Formula; Space group; Theory; Reflectivity for light of wavelength 450 nm [%]; Reflectivity for light of wavelength 550 nm [%]; Reflectivity for light of wavelength 633 nm [%]; Reflectivity for light of wavelength 650 nm [%]
Co2AsTe2; P6_3/mmc, no. 194; r2SCAN+rVV10; 48; 44; 52; 53
Ba2Ag5Ga4; Fmmm; r²SCAN; 55; 58; 63; 64
CaPdZn3; Cmcm, no. 63; r²SCAN; 56; 71; 73; 73
La2Ir2Ge2C; C2/m, no. 12; r²SCAN; 44; 45; 47; 46